Simulation summary

- GdTaS4 [C2/c, monoclinic]: GGA-PBEsol cell volume 508.0 Å³, number of atoms in the cell 24, volume per atom 21.17 Å³